DFT results

| Compound | Symmetry | Theory | Result |
|---|---|---|---|
| TlSe-type InGaTe₂ | - | r²SCAN | cell volume V 494.9 Å³; number of formula units Z 4 |
| 2H-GaSb | - | GGA-PBE | cell volume V (4 atoms) 122.0 Å³ |
| triclinic Li₄MoO₅ | No. 2 | r2SCAN+rVV10 | cell volume V (20 atoms) 173.4 Å³; volume per atom 8.670 Å³ |
| Na3Mn2Sb3O12 | P2 | r2SCAN+U | cell volume V 272.2 Å³; number of atoms in the cell 20 |